Simulation summary

Ba2TeF2 (I4/mmm), conduction electrons
functional: HSE06 + spin-orbit coupling
peak thermoelectric power factor per relaxation time at 300 K: 3.7 ×10¹⁰ W/(m K² s)
peak thermoelectric power factor per relaxation time at 600 K: 14 ×10¹⁰ W/(m K² s)
peak thermoelectric power factor per relaxation time at 900 K: 29 ×10¹⁰ W/(m K² s)

VCdI4 (C2/m), sheet, 1 layer
functional: r2SCAN+D3(BJ)
maximum local spin moment: 2.791 μ_B

intermetallic Mg5PdPt4 (P4/mmm)
functional: r²SCAN
remark: metallic, and in good metals electrons carry most of the heat
B/G: 2.08
longitudinal wave velocity: 4.45 km s⁻¹
shear-wave speed cs: 2.41 km s⁻¹
average sound velocity: 2.69 km s⁻¹
Debye temperature TD: 321 K
minimum lattice contribution to the thermal conductivity: 0.83 W/mK

Sc6PtSe5 (scandium platinum selenide) (C2/m), (010) surface, 5.7-Å-thick slab
functional: r²SCAN
surface electron affinity (EA): 2.95 eV

PuCeH2I4 (P-6m2)
functional: r2SCAN+rVV10
ΔE_hull: 2 meV per atom
energy of cohesion: 3.63 eV atom⁻¹
ρ: 6.53 g cm⁻³

Ba4PdTaO8 (barium palladium tantalum oxide) (Cmmm), (010) surface, terminated by 2 O over 2 Ba
functional: r²SCAN
surface formation energy: 0.53 J/m^2

Ca5O6H2 (P-3m1)
functional: diffusion Monte Carlo on cohesion (with LDA's fixed nodes, against r2SCAN+rVV10)
DMC correction to the cohesive energy: -0.20 eV atom⁻¹

Mg30NiMnO32 (magnesium nickel manganese oxide) (P4/mmm)
functional: r2SCAN+U
Mn NQCC (absolute value): 4.44 MHz
highest NQR transition frequency for Mn: 1.33 MHz

wurtzite-derived zinc silicon nitride
functional: r2SCAN+D3(BJ)
atomic volume: 10.2 Å^3/atom

InGaAlSb3 (indium gallium aluminum antimonide) (Imm2), C-on-Sb substitution, Wyckoff position 2b at (0, 0.5, 0.59)
functional: HSE06
acceptor ionization energy (0/-): 0.02 eV
(0/-) level's depth below the conduction band minimum: 0.93 eV

NiGa/ZnO (000-1) stack
functional: r2SCAN with HSE06 band edges
remark: this method failed its lab check
Schottky barrier Φn: -0.26 eV
Schottky barrier Φp: 2.76 eV

intermetallic Fe3Rh (Immm)
functional: r²SCAN
unscreened intraband plasma energy: 5.76 eV
smallest eigenvalue of the unscreened plasma frequency tensor: 5.47 eV
lowest plasmon energy: 8.79 eV
localized surface plasmon resonance quality factor −ε1/ε2 at 633 nm: 0.06
fraction of incident sunlight absorbed by an opaque specimen: 38 %
T_vis of a 10 nm film: 22 %